DFT results

1. (010) Rh4Ga5 surface [C2/m, no. 12]: PET-MAD (on structures that it relaxed, not DFT) barrier to splitting adsorbed CO2 by a learned potential, which relaxed the structures 0.62 eV